Calculated properties

Task: estimate the DFT (PBEsol) result for CrCoTe in F-43m.
Answer: unit cell volume 192.1 Å³ and number of atoms in the cell 12

Task: estimate the r2SCAN+U+rVV10 result for Ag2MnCl4 in P-3m1.
Answer: unit cell volume (14 atoms) 331.7 Å³